Simulation summary

Compound	Space group	Method	Result
VTiGe<sub>2</sub>Si<sub>2</sub>	F222	PET-OMAD-S (machine-learned potential)	unit cell volume (Z = 4) 335.6 Å³
zinc blende SiGe	F-43m	RPBE	unit cell volume 180.6 Å³; number of formula units Z 4
CdZnSe2	Pmc21	MACE-MPA-0 (machine-learned potential)	cell volume V 214.7 Å³; number of atoms in the cell 8; volume per atom 26.83 Å³
Al<sub>2</sub>BAs<sub>3</sub>	P3m1	PET-OMAD-S (machine-learned potential)	volume of the unit cell 237.4 Å³; number of formula units Z 2; volume per atom 19.79 Å³
SrHfO<sub>3</sub> (strontium hafnate)	Cmcm	optB88-vdW	cell volume (Z = 4) 273.2 Å³
TaNbC2	Imm2	MACE-MPA-0 (machine-learned potential)	cell volume V 93.86 Å³; number of formula units Z 2
SnHf<sub>2</sub>N MAX phase	-	DFT (PBEsol)	unit cell volume 130.4 Å³; number of atoms in the cell 8
tetragonal K4OBrI	I4mm, #107	SCAN+rVV10	volume of the conventional unit cell 448.6 Å³; number of formula units Z 2
Au<sub>6</sub>AsPS<sub>6</sub>	R3	PET-MAD-S 1.6 (machine-learned potential)	unit cell volume (hexagonal axes, Z = 3) 926.4 Å³
In<sub>3</sub>GaN<sub>4</sub>	Pmm2	DFT (PBE)	unit cell volume 115.4 Å³; number of formula units Z 1
VGeSi	I4mm	DFT (PBEsol)	unit cell volume (Z = 2) 80.32 Å³
BaCoSO	P21/m	HSE06 hybrid DFT	unit cell volume 155.8 Å³; number of atoms in the cell 8; volume per atom 19.47 Å³